Simulation summary

GGA-PBE gives Li2BiNbO6 (Amm2) a cell volume V of 307.8 Å³ and a number of formula units Z of 2. GGA-PBE gives Rb2Pt3Se4 (Fmmm) a volume of the unit cell (36 atoms) of 1053 Å³ and a volume per atom of 29.24 Å³. r²SCAN predicts that ScRuGe (P6̄2m) has a unit cell volume (Z = 3) of 145.0 Å³. SevenNet-0 (machine-learned potential) predicts that Sc₃CoZn₂ (P4/mmm) has a conventional cell volume of 105.1 Å³ and a number of formula units Z of 1. rVV10 predicts that Hf₃Zr₂SSe₉ (Cm) has a unit-cell volume of 768.5 Å³ and a number of formula units Z of 2. SevenNet-0 (machine-learned potential) predicts that KTiF₂Br₂ (P4/mmm) has a unit cell volume of 142.4 Å³, a number of formula units Z of 1 and a volume per atom of 23.74 Å³. r²SCAN predicts that Cd₂MgS₂Se (Imm2) has a unit cell volume of 306.9 Å³ and a number of atoms in the cell of 12. GGA-PBEsol gives La₂AgGa₂ (P4/mbm) a cell volume V of 238.3 Å³ and a number of formula units Z of 2. MS-PBEl predicts that Au₂In (Fd3̄m) has a unit cell volume of 474.8 Å³ and a number of atoms in the cell of 24. r²SCAN+U predicts that TlAgNpCl₆ (P3̄1c) has a unit cell volume (Z = 2) of 584.1 Å³ and a volume per atom of 32.45 Å³. PET-OMat-S (machine-learned potential) predicts that MnCoF6 (R-3) (remark: not the ground state) has a volume of the conventional unit cell (hexagonal axes) of 305.2 Å³ and a number of formula units Z of 3. r²SCAN+D4+SOC predicts that H₂HgNCl (Pmma) has a unit-cell volume of 150.2 Å³ and a number of atoms in the cell of 10. r²SCAN gives W₂Ge (I4/mmm) a unit cell volume (6 atoms) of 91.92 Å³. r²SCAN gives Na₂ScF₅ (Cmcm) a conventional cell volume of 497.9 Å³, a number of formula units Z of 4 and a volume per atom of 15.56 Å³. r²SCAN gives Mg3V2O8 (R-3m) a unit cell volume (hexagonal axes, Z = 3) of 426.7 Å³. r²SCAN+D3(BJ) gives Mo₃S₄SeTe (Cm) a unit cell volume of 354.1 Å³ and a number of formula units Z of 2. vdW-DF-cx gives Cs3RhClF5 (Cm) a cell volume of 507.7 Å³ and a number of formula units Z of 2. GGA-PBE predicts that In₂GaP₃ (P3m1) has a unit cell volume (Z = 1) of 147.5 Å³ and a volume per atom of 24.58 Å³. r²SCAN gives MgGa₂SnN₄ (I4̄) a cell volume of 201.0 Å³ and a number of atoms in the cell of 16. PBE+U gives RbCuHfN₂ (P4̄m2) a unit cell volume of 93.86 Å³ and a number of formula units Z of 1. r²SCAN predicts that Mn3Pd (Pmmn) has a conventional cell volume of 117.8 Å³, a number of formula units Z of 2 and a volume per atom of 14.73 Å³. MACE-MPA-0 (machine-learned potential) gives Ti₃Fe (C2/m) a conventional cell volume of 118.4 Å³ and a number of atoms in the cell of 8. r²SCAN predicts that beta-silver bismuth selenide has a volume of the unit cell (hexagonal axes) of 298.0 Å³ and a number of atoms in the cell of 12. r²SCAN predicts that CeRh₃ (Pm3̄m) has a unit cell volume of 65.52 Å³ and a number of formula units Z of 1.